First-principles data

| Compound | Symmetry | Theory | Remark | Result |
|---|---|---|---|---|
| CuZn4Ga | I4/mcm | r2SCAN meta-GGA | - | N_3d(E_F) of Cu in states/(eV·Cu atom) 0.062; N_3d(E_F) of Zn in states/(eV·Zn atom) 0.007; N_4s(E_F) of Ga in states/(eV·Ga atom) 0.064; N_4p(E_F) of Ga in states/(eV·Ga atom) 0.33 |
| amorphous Ge-Zr-La-O (cation ratio Ge:Zr:La = 52:25:23) | - | r2SCAN+rVV10 | a learned potential made the glass | density 4.969 g/cm³; modulus of elasticity 77.953 GPa; average coordination number of the cations 5.490; average bond length d_avg 2.102 Å; energy of formation ΔE_f -2.674 eV/atom |